Computed values

compound; space group; theory; result
GeCl2 (germanium dichloride); P2_12_12_1, No. 19; rVV10; lowest q = 0 optical phonon frequency ν_opt (minus sign if imaginary) 46.53 cm⁻¹
Ni4RhPt; P4/mmm, No. 123; r2SCAN + spin-orbit coupling; Pt orbital moment for magnetization along the a axis 0.096 μ_B
Co2AsTe2; P6_3/mmc, No. 194; r2SCAN+rVV10; "zz component of the Co electric-field-gradient tensor in its principal axis system 0.38 ×10²¹ V/m²; EFG asymmetry parameter η at the Co site 0.00; abs(CQ) for Co 3.88 MHz; highest pure quadrupole resonance frequency of cobalt 0.831 MHz; zz component of the As electric-field-gradient tensor in its principal axis system 9.98 ×10²¹ V/m²; EFG asymmetry parameter η at the As site 0.00"
KAu5; P6/mmm, No. 191; r²SCAN; "plasma frequency along the a axis 4.9 eV; ħω_p,c 6.8 eV"